La₄Co₃Cu (Pmm2) was studied in DFT (r2SCAN), where its principal EFG component Vzz at the Cu site equals -10.6 ×10²¹ V/m², its ηQ(Cu) equals 0.31, its magnitude of e²qQ/h at the Cu site equals 56.3 MHz and its highest pure quadrupole resonance frequency of copper equals 28.6 MHz.